DFT results

We ran r2SCAN on orthorhombic P₂O₅ (phosphorus pentoxide) (Fdd2) and found that its powder d is 0.44 pm/V, its largest d with pump and harmonic polarised alike is 0.57 pm/V and its Miller ratio is 0.149 pm/V.

We ran r2SCAN on monoclinic Li₂ZnGeS₄ (Pc) and found that its powder d is 5.76 pm/V, its largest d with pump and harmonic polarised alike is 11.5 pm/V and its Miller ratio is 0.126 pm/V.

We ran r2SCAN on cubic GeAs₄S₈ (F4̄3m) and found that its powder d is 16.0 pm/V, its largest d with pump and harmonic polarised alike is 21.8 pm/V, its refractive index is 3.224 and its Miller ratio is 0.019 pm/V.

We ran r2SCAN on orthorhombic BiTaO₄ (bismuth tantalate) (Pnc2) and found that its powder d is 3.33 pm/V, its largest d with pump and harmonic polarised alike is 5.44 pm/V and its Miller ratio is 0.037 pm/V.